Calculated properties

We ran r2SCAN's bands fitted to HSE06's (with spin-orbit coupling) on Zn2VN3 in Cmc21 and found that its band gap of the bands used, in HSE06 with spin-orbit coupling is 2.34 eV.

We ran r2SCAN's bands fitted to HSE06's (with spin-orbit coupling) on orthorhombic OsTe2 in Pnnm (temperature: 300, bands: hse06, carriers: electrons, doping: 19) and found that its band gap of the bands used, in HSE06 with spin-orbit coupling is 1.07 eV.

When MgGa2SnN4 in I-42m is calculated with r2SCAN's bands fitted to HSE06's (with spin-orbit coupling), the band gap of the bands used, in HSE06 with spin-orbit coupling is 2.44 eV.